DFT results

1. Hf2TiNi4Sb4 (space group No. 121): r²SCAN elastic constant C11 222 GPa, elastic constant C12 74.3 GPa, elastic constant C13 71.8 GPa, elastic constant C33 224 GPa, elastic constant C44 66.8 GPa, elastic constant C66 72.7 GPa
2. HfZr2VN4 (space group No. 47): SevenNet-0 (machine-learned potential) arithmetic mean of the Voigt and Reuss shear moduli 68.63 GPa, Young's modulus (Voigt–Reuss–Hill average) 188.9 GPa, Hill-averaged Poisson ratio 0.376, longitudinal acoustic velocity (polycrystalline average) 6.383 km/s, polycrystalline transverse sound velocity 2.841 km/s, Debye temperature (elastic) 423.8 K